When orthorhombic Ba4GeSiS8 in Pmc2_1 is calculated with r2SCAN+rVV10, the energy above hull is 10 meV/atom, the cohesive energy is 4.85 eV/atom and the density is 4.08 g/cm³. When cubic Ra2SrTeO6 in Fm-3m is calculated with r²SCAN, the energy above hull is 0.0 meV/atom, the cohesive energy is 4.92 eV/atom, the density is 7.71 g/cm³ and the formation energy with spin-orbit coupling is -2.503 eV/atom. We ran r2SCAN+rVV10 on monoclinic C11H12F3NO2 in P2_1 and found that its energy above hull is 352 meV/atom, its cohesive energy is 4.69 eV/atom and its density is 1.47 g/cm³. When C18H13N3O3 in P-1 is calculated with r2SCAN+rVV10, the energy above hull is 329 meV/atom, the cohesive energy is 5.23 eV/atom and the density is 1.51 g/cm³. We ran r2SCAN+rVV10 on TlInCl3 in P-3 and found that its energy above hull is 1 meV/atom, its cohesive energy is 3.09 eV/atom, its density is 4.75 g/cm³ and its formation energy with spin-orbit coupling is -1.267 eV/atom. We ran r2SCAN+rVV10 on orthorhombic C3F4 in Pbcn and found that its energy above hull is 649 meV/atom, its cohesive energy is 4.62 eV/atom and its density is 2.34 g/cm³. We ran r2SCAN+rVV10 on orthorhombic AgOsCl2F6 in Cmmm and found that its energy above hull is 47 meV/atom, its cohesive energy is 3.45 eV/atom, its density is 4.20 g/cm³ and its formation energy with spin-orbit coupling is -1.477 eV/atom. When GeF3 in R-3 is calculated with r²SCAN, the energy above hull is 14 meV/atom, the cohesive energy is 4.05 eV/atom and the density is 3.96 g/cm³. In the lab, KYbO2 (α-NaFeO2 type, R-3m) shows a density of 6.54 g/cm³ (powder, directly measured, not X-ray density). When hexagonal KYbO2 in P6_3/mmc is calculated with r²SCAN, the energy above hull is 0.0 meV/atom, the cohesive energy is 4.91 eV/atom, the density is 6.60 g/cm³ and the formation energy with spin-orbit coupling is -2.803 eV/atom. When Sb2O4 (orthorhombic, Pna21) is measured, the density is 6.64 g/cm³ (298 K). When Sb2O4 (phase not stated) is measured, the cohesive energy is 4.1853 eV per atom (0 K) and the formation enthalpy is -908 kJ/mol (298 K). We ran r²SCAN on β-SbO2 in C2/c and found that its energy above hull is 0.0 meV/atom, its cohesive energy is 4.24 eV/atom, its density is 6.61 g/cm³ and its formation energy with spin-orbit coupling is -1.485 eV/atom. When monoclinic CsRbAgBi in P2_1/m is calculated with r2SCAN+rVV10, the energy above hull is 0.0 meV/atom, the cohesive energy is 2.24 eV/atom, the density is 5.50 g/cm³ and the formation energy with spin-orbit coupling is -0.399 eV/atom. Experiment gives TaO2 (phase not stated) a density of 10 g/cm³ (tetragonal). We ran r²SCAN on tetragonal tantalum dioxide (TaO2) in I4_1/a and found that its energy above hull is 44 meV/atom, its cohesive energy is 7.39 eV/atom, its density is 10.07 g/cm³ and its formation energy with spin-orbit coupling is -2.842 eV/atom. When monoclinic RbNbI6 in C2/c is calculated with r2SCAN+rVV10, the energy above hull is 0.0 meV/atom, the cohesive energy is 2.87 eV/atom, the density is 4.97 g/cm³ and the formation energy with spin-orbit coupling is -0.818 eV/atom. We ran r2SCAN+rVV10 on Na6MnSe4 in P63mc and found that its energy above hull is 0.0 meV/atom, its cohesive energy is 3.13 eV/atom and its density is 3.15 g/cm³. We ran r2SCAN+rVV10 on orthorhombic CsMnScS3 in Cmcm and found that its energy above hull is 15 meV/atom, its cohesive energy is 4.69 eV/atom and its density is 3.64 g/cm³. We ran r2SCAN+rVV10 on Cs8Au4Br3Cl in R-3m and found that its energy above hull is 79 meV/atom, its cohesive energy is 2.85 eV/atom, its density is 4.83 g/cm³ and its formation energy with spin-orbit coupling is -1.114 eV/atom.